DFT results

At the r²SCAN+rVV10 level, MoO$_{3}$Cl (P1) shows a hole density of states mass of 3.5 m_e, an effective density of valence states at 300 K of 1.7e+20 per cm³ and a distance to the next valence band of 0.29 eV.

At the r²SCAN+rVV10 level, C$_{4}$H$_{4}$O$_{4}$Pb (P2$_{1}$/c) shows a hole density of states mass of 3.5 m_e, an effective density of valence states at 300 K of 1.6e+20 per cm³ and a distance to the next valence band of 0.00 eV.

At the r²SCAN+rVV10 level, CaMgCl4 (P2/m) shows a hole density of states mass of 2.5 m_e, an effective density of valence states at 300 K of 1e+20 per cm³ and a distance to the next valence band of 0.31 eV.

At the r²SCAN+rVV10 level, C$_{28}$H$_{22}$Cd$_{3}$O$_{20}$P$_{4}$ (P$\bar{1}$) shows a hole density of states mass of 6.0 m_e, an effective density of valence states at 300 K of 3.7e+20 per cm³ and a distance to the next valence band of 0.00 eV.

According to r²SCAN+rVV10, SrAu$_{2}$SnS$_{4}$ (I222) has a hole density of states mass of 0.73 m_e, an effective density of valence states at 300 K of 1.6e+19 per cm³ and a distance to the next valence band of 1.17 eV.

At the r²SCAN+U+rVV10 level, iron oxyfluoride (Pmmn) shows a hole density of states mass of 6.0 m_e, an effective density of valence states at 300 K of 3.7e+20 per cm³ and a distance to the next valence band of its spin of 0.23 eV.

According to r²SCAN+rVV10, NH$_{4}$Sb(PO$_{4}$)F·H$_{2}$O (P$\bar{1}$) has a hole density of states mass of 3.5 m_e, an effective density of valence states at 300 K of 1.6e+20 per cm³ and a distance to the next valence band of 0.00 eV.